Calculated properties

r2SCAN gives AgMgO2 in Cmmm an energy above the ground-state hull of 75 meV per atom, a cohesive energy of the solid of 4.06 eV atom⁻¹, a total DOS at the Fermi energy of 0.12 per eV per atom, a bare electronic specific heat coefficient γ of 1.12 mJ/(mol K²) and a density ρ of 5.77 g/cm3.
r2SCAN predicts that Sc4Hf3Zr in C2/m has an energy above the ground-state hull of 74 meV per atom, a cohesive energy of the solid of 5.04 eV atom⁻¹, a total DOS at the Fermi energy of 1.37 per eV per atom, a bare electronic specific heat coefficient γ of 25.76 mJ/(mol K²), a density ρ of 7.16 g/cm3 and a heat of formation with spin-orbit effects included of 0.061 eV atom⁻¹.
r2SCAN gives Y6AlS5 in C2/m an energy above the ground-state hull of 34 meV per atom, a cohesive energy of the solid of 5.53 eV atom⁻¹, a total DOS at the Fermi energy of 0.34 per eV per atom, a bare electronic specific heat coefficient γ of 9.7 mJ/(mol K²) and a density ρ of 4.49 g/cm3.
r2SCAN gives Sr2ScZrO6 in No. 14 an energy above the ground-state hull of 83 meV per atom, a cohesive energy of the solid of 6.34 eV atom⁻¹, a total DOS at the Fermi energy of 0.62 per eV per atom, a bare electronic specific heat coefficient γ of 14.5 mJ/(mol K²) and a density ρ of 4.90 g/cm3.
r2SCAN gives Nb3Mo2Fe in No. 65 an energy above the ground-state hull of 60 meV per atom, a cohesive energy of the solid of 5.91 eV atom⁻¹, a total DOS at the Fermi energy of 0.62 per eV per atom, a bare electronic specific heat coefficient γ of 8.76 mJ/(mol K²) and a density ρ of 9.04 g/cm3.
r2SCAN gives MnZn2Al in No. 123 an energy above the ground-state hull of 0.0 meV per atom, a cohesive energy of the solid of 2.61 eV atom⁻¹, a total DOS at the Fermi energy of 0.29 per eV per atom, a bare electronic specific heat coefficient γ of 2.76 mJ/(mol K²) and a density ρ of 6.38 g/cm3.
r2SCAN gives Zr4Ta2In3N3 in No. 15 an energy above the ground-state hull of 94 meV per atom, a cohesive energy of the solid of 6.02 eV atom⁻¹, a total DOS at the Fermi energy of 0.38 per eV per atom, a bare electronic specific heat coefficient γ of 10.8 mJ/(mol K²), a density ρ of 9.30 g/cm3 and a heat of formation with spin-orbit effects included of -1.001 eV atom⁻¹.
r2SCAN gives V3Co4Ga in P4/mmm an energy above the ground-state hull of 26 meV per atom, a cohesive energy of the solid of 4.68 eV atom⁻¹, a total DOS at the Fermi energy of 0.46 per eV per atom, a bare electronic specific heat coefficient γ of 8.72 mJ/(mol K²) and a density ρ of 8.00 g/cm3.
r2SCAN gives Mn4ZnInN2 in No. 187 an energy above the ground-state hull of 50 meV per atom, a cohesive energy of the solid of 3.64 eV atom⁻¹, a total DOS at the Fermi energy of 0.32 per eV per atom, a bare electronic specific heat coefficient γ of 6.00 mJ/(mol K²) and a density ρ of 6.68 g/cm3.
r2SCAN predicts that La2RhIrGa in No. 129 has an energy above the ground-state hull of 42 meV per atom, a cohesive energy of the solid of 5.46 eV atom⁻¹, a total DOS at the Fermi energy of 0.42 per eV per atom, a bare electronic specific heat coefficient γ of 4.90 mJ/(mol K²), a density ρ of 8.80 g/cm3 and a heat of formation with spin-orbit effects included of -0.787 eV atom⁻¹.
r2SCAN gives AgGa5 in No. 65 an energy above the ground-state hull of 137 meV per atom, a cohesive energy of the solid of 2.71 eV atom⁻¹, a total DOS at the Fermi energy of 0.35 per eV per atom, a bare electronic specific heat coefficient γ of 4.92 mJ/(mol K²) and a density ρ of 7.18 g/cm3.
r2SCAN predicts that Sr4Ca3Sn3N2 in No. 65 has an energy above the ground-state hull of 2 meV per atom, a cohesive energy of the solid of 3.60 eV atom⁻¹, a total DOS at the Fermi energy of 0.07 per eV per atom, a bare electronic specific heat coefficient γ of 1.9 mJ/(mol K²), a density ρ of 4.40 g/cm3 and a heat of formation with spin-orbit effects included of -0.871 eV atom⁻¹.
r2SCAN predicts that SrAu3Al2 in Cmcm has an energy above the ground-state hull of 0.0 meV per atom, a cohesive energy of the solid of 3.90 eV atom⁻¹, a total DOS at the Fermi energy of 0.40 per eV per atom, a bare electronic specific heat coefficient γ of 5.70 mJ/(mol K²), a density ρ of 9.67 g/cm3 and a heat of formation with spin-orbit effects included of -0.722 eV atom⁻¹.
r2SCAN gives CuHg3S4 in No. 31 an energy above the ground-state hull of 63 meV per atom, a cohesive energy of the solid of 2.33 eV atom⁻¹, a total DOS at the Fermi energy of 0.44 per eV per atom, a bare electronic specific heat coefficient γ of 8.24 mJ/(mol K²), a density ρ of 7.03 g/cm3 and a heat of formation with spin-orbit effects included of -0.204 eV atom⁻¹.
r2SCAN predicts that SrLaPt10 in No. 47 has an energy above the ground-state hull of 0.0 meV per atom, a cohesive energy of the solid of 5.93 eV atom⁻¹, a total DOS at the Fermi energy of 0.64 per eV per atom, a bare electronic specific heat coefficient γ of 18.2 mJ/(mol K²), a density ρ of 16.13 g/cm3 and a heat of formation with spin-orbit effects included of -0.691 eV atom⁻¹.
r2SCAN predicts that Y2Au2Sn3 in No. 63 has an energy above the ground-state hull of 183 meV per atom, a cohesive energy of the solid of 4.20 eV atom⁻¹, a total DOS at the Fermi energy of 0.30 per eV per atom, a bare electronic specific heat coefficient γ of 4.97 mJ/(mol K²), a density ρ of 9.28 g/cm3 and a heat of formation with spin-orbit effects included of -0.648 eV atom⁻¹.
r2SCAN predicts that MgZr2 in No. 139 has an energy above the ground-state hull of 13 meV per atom, a cohesive energy of the solid of 4.37 eV atom⁻¹, a total DOS at the Fermi energy of 0.77 per eV per atom, a bare electronic specific heat coefficient γ of 5.43 mJ/(mol K²) and a density ρ of 4.92 g/cm3.
r2SCAN gives Y3Ni3Ge in C2/m an energy above the ground-state hull of 73 meV per atom, a cohesive energy of the solid of 4.83 eV atom⁻¹, a total DOS at the Fermi energy of 0.68 per eV per atom, a bare electronic specific heat coefficient γ of 11.20 mJ/(mol K²) and a density ρ of 6.35 g/cm3.
r2SCAN gives SrPt2Ga2 in No. 139 an energy above the ground-state hull of 64 meV per atom, a cohesive energy of the solid of 4.64 eV atom⁻¹, a total DOS at the Fermi energy of 0.38 per eV per atom, a bare electronic specific heat coefficient γ of 4.50 mJ/(mol K²), a density ρ of 10.53 g/cm3 and a heat of formation with spin-orbit effects included of -0.851 eV atom⁻¹.
r2SCAN gives ScZr5N4 in No. 12 an energy above the ground-state hull of 66 meV per atom, a cohesive energy of the solid of 6.77 eV atom⁻¹, a total DOS at the Fermi energy of 0.39 per eV per atom, a bare electronic specific heat coefficient γ of 9.3 mJ/(mol K²) and a density ρ of 6.38 g/cm3.
r2SCAN predicts that Pd5PtIn6 in No. 65 has an energy above the ground-state hull of 31 meV per atom, a cohesive energy of the solid of 3.94 eV atom⁻¹, a total DOS at the Fermi energy of 0.29 per eV per atom, a bare electronic specific heat coefficient γ of 8.2 mJ/(mol K²), a density ρ of 11.2 g/cm3 and a heat of formation with spin-orbit effects included of -0.548 eV atom⁻¹.
r2SCAN gives Cu5F8 in No. 12 an energy above the ground-state hull of 122 meV per atom, a cohesive energy of the solid of 3.61 eV atom⁻¹, a total DOS at the Fermi energy of 0.58 per eV per atom, a bare electronic specific heat coefficient γ of 17.8 mJ/(mol K²) and a density ρ of 4.64 g/cm3.
r2SCAN gives LaAg2Sn2 in C2/m an energy above the ground-state hull of 32 meV per atom, a cohesive energy of the solid of 3.68 eV atom⁻¹, a total DOS at the Fermi energy of 0.30 per eV per atom, a bare electronic specific heat coefficient γ of 3.55 mJ/(mol K²), a density ρ of 8.00 g/cm3 and a heat of formation with spin-orbit effects included of -0.444 eV atom⁻¹.
r2SCAN gives Ag6Ga2Al in No. 2 an energy above the ground-state hull of 44 meV per atom, a cohesive energy of the solid of 2.94 eV atom⁻¹, a total DOS at the Fermi energy of 0.26 per eV per atom, a bare electronic specific heat coefficient γ of 5.58 mJ/(mol K²) and a density ρ of 8.95 g/cm3.
r2SCAN gives LaCrAl4 in No. 51 an energy above the ground-state hull of 95 meV per atom, a cohesive energy of the solid of 3.93 eV atom⁻¹, a total DOS at the Fermi energy of 0.28 per eV per atom, a bare electronic specific heat coefficient γ of 3.96 mJ/(mol K²) and a density ρ of 4.26 g/cm3.
r2SCAN gives HfZr2Ni2Pd2As4 in Pm an energy above the ground-state hull of 17 meV per atom, a cohesive energy of the solid of 5.12 eV atom⁻¹, a total DOS at the Fermi energy of 0.13 per eV per atom, a bare electronic specific heat coefficient γ of 3.4 mJ/(mol K²), a density ρ of 8.76 g/cm3 and a heat of formation with spin-orbit effects included of -0.873 eV atom⁻¹.
r2SCAN gives Lu-123 (Ba2LuCu3O7) an energy above the ground-state hull of 21 meV per atom, a cohesive energy of the solid of 5.11 eV atom⁻¹, a total DOS at the Fermi energy of 0.19 per eV per atom, a bare electronic specific heat coefficient γ of 5.9 mJ/(mol K²) and a density ρ of 7.35 g/cm3.
r2SCAN gives Ca5Ni in No. 62 an energy above the ground-state hull of 30 meV per atom, a cohesive energy of the solid of 2.52 eV atom⁻¹, a total DOS at the Fermi energy of 0.80 per eV per atom, a bare electronic specific heat coefficient γ of 11.28 mJ/(mol K²) and a density ρ of 2.07 g/cm3.
r2SCAN gives LaYRu2Si2 in P4mm an energy above the ground-state hull of 11 meV per atom, a cohesive energy of the solid of 5.85 eV atom⁻¹, a total DOS at the Fermi energy of 0.74 per eV per atom, a bare electronic specific heat coefficient γ of 10.44 mJ/(mol K²) and a density ρ of 6.58 g/cm3.
r2SCAN predicts that Sc2CuGa9 in No. 123 has an energy above the ground-state hull of 80 meV per atom, a cohesive energy of the solid of 3.41 eV atom⁻¹, a total DOS at the Fermi energy of 0.32 per eV per atom, a bare electronic specific heat coefficient γ of 9.0 mJ/(mol K²) and a density ρ of 6.58 g/cm3.
r2SCAN gives La2Ni3AlGe4 in No. 115 an energy above the ground-state hull of 71 meV per atom, a cohesive energy of the solid of 4.80 eV atom⁻¹, a total DOS at the Fermi energy of 0.42 per eV per atom, a bare electronic specific heat coefficient γ of 10.0 mJ/(mol K²) and a density ρ of 7.25 g/cm3.
r2SCAN gives ZrVCo in No. 38 an energy above the ground-state hull of 61 meV per atom, a cohesive energy of the solid of 5.18 eV atom⁻¹, a total DOS at the Fermi energy of 0.79 per eV per atom, a bare electronic specific heat coefficient γ of 5.58 mJ/(mol K²) and a density ρ of 7.43 g/cm3.